DFT results

Within r²SCAN+rVV10, melt-quenched amorphous 45.4Nb₂O₅–36.9TiO₂–8.5Ta₂O₅–9.2BaO (mol%) (remark: a learned potential made the glass) is found to have a material density of 4.623 g/cc, an E of 72.070 GPa, an average number of nearest neighbors per cation of 5.667, a mean bond length ⟨d⟩ of 2.021 Å and a formation energy per atom (E_form) of -2.999 eV/atom.